body-centered cubic Na; DFT-PBEsol (remark: doubtful); conventional cell volume: 72.63 Å³; number of atoms in the cell: 2